## K2SnS2 (space group P21/c), (100) surface
r2SCAN results
remark: on (100), nearest to S and Sn
barrier to splitting gaseous H2 in r2SCAN: 1.297 eV
transition-state energy for splitting H2 in r2SCAN: 1.30 eV